First-principles data

francium rhodium oxide (Fr₂RhO₃) (space group Cmcm) / r2SCAN+rVV10 / E_above_hull: 70 meV atom⁻¹ / mass per unit volume: 5.89 g/cc / heat of formation with spin-orbit effects included: -1.135 eV/atom
ordered Y₂Se₀.₅S₂.₅ (space group Immm) / r2SCAN+rVV10 / E_above_hull: 64 meV atom⁻¹ / cohesive energy Ec: 5.87 eV/atom / mass per unit volume: 4.03 g/cc
Ca3Ga2Sb4 (space group C2/c) / r2SCAN+rVV10 / E_above_hull: 50 meV atom⁻¹ / cohesive energy Ec: 3.42 eV/atom / mass per unit volume: 4.71 g/cc / heat of formation with spin-orbit effects included: -0.770 eV/atom
rubidium cerium scandium selenide (Rb₂CeSc₂Se₆) (space group C2/m) / r2SCAN+rVV10 / E_above_hull: 21 meV atom⁻¹ / cohesive energy Ec: 4.65 eV/atom / mass per unit volume: 4.33 g/cc
AgCuAlF6 (space group P-31c) / r2SCAN / E_above_hull: 50 meV atom⁻¹ / cohesive energy Ec: 4.29 eV/atom / mass per unit volume: 4.41 g/cc
ordered Cs₀.₅K₀.₅Po (space group P6̄m2) / r2SCAN+rVV10 / E_above_hull: 63 meV atom⁻¹ / cohesive energy Ec: 2.51 eV/atom / mass per unit volume: 4.81 g/cc / heat of formation with spin-orbit effects included: -0.804 eV/atom
bismuth rhodium chloride (BiRhCl₆) (space group C2) / r2SCAN+rVV10 / E_above_hull: 40 meV atom⁻¹ / cohesive energy Ec: 3.07 eV/atom / mass per unit volume: 4.13 g/cc / heat of formation with spin-orbit effects included: -0.993 eV/atom
C₁₀H₄ClMnO₄S (space group P1̄) / r2SCAN+rVV10 / E_above_hull: 340 meV atom⁻¹ / cohesive energy Ec: 5.38 eV/atom / mass per unit volume: 1.92 g/cc
NaTeO₂Br (space group P2₁/m) / r2SCAN / E_above_hull: 74 meV atom⁻¹ / cohesive energy Ec: 3.35 eV/atom / mass per unit volume: 4.35 g/cc / heat of formation with spin-orbit effects included: -1.271 eV/atom
strontium manganese tantalum oxide (Sr₄MnTaO₈) (space group Cmmm) / r2SCAN+U / E_above_hull: 0.0 meV atom⁻¹ / mass per unit volume: 5.97 g/cc / heat of formation with spin-orbit effects included: -3.096 eV/atom
francium neptunium chloride (Fr₂NpCl₆) (space group Fm3̄m) / r2SCAN+rVV10 / E_above_hull: 0.0 meV atom⁻¹ / mass per unit volume: 4.98 g/cc / heat of formation with spin-orbit effects included: -2.365 eV/atom
Ag₅SbS₄ (space group Immm) / r2SCAN / E_above_hull: 107 meV atom⁻¹ / cohesive energy Ec: 2.95 eV/atom / mass per unit volume: 6.24 g/cc / heat of formation with spin-orbit effects included: -0.078 eV/atom [measured: Ag5SbS4 (stephanite, Cmc21): density = 6.25 g/cm³ (specific gravity of mineral)]
Rb2AuInI6 (space group P1) / r2SCAN+rVV10 / E_above_hull: 47 meV atom⁻¹ / cohesive energy Ec: 2.61 eV/atom / mass per unit volume: 4.73 g/cc / heat of formation with spin-orbit effects included: -0.905 eV/atom
dysprosium yttrium nitride (DyYN₂) (space group P4/mmm) / r2SCAN (remark: 4f levels left out) / E_above_hull: 1 meV atom⁻¹ / mass per unit volume: 7.93 g/cc
parageorgbokiite (Cu₅O₂(SeO₃)₂Cl₂) / r2SCAN / E_above_hull: 0.0 meV atom⁻¹ / cohesive energy Ec: 3.73 eV/atom / mass per unit volume: 4.83 g/cc
PbTcO₄F (space group C2/m) / r2SCAN+rVV10 / E_above_hull: 60 meV atom⁻¹ / cohesive energy Ec: 4.85 eV/atom / mass per unit volume: 4.83 g/cc / heat of formation with spin-orbit effects included: -1.656 eV/atom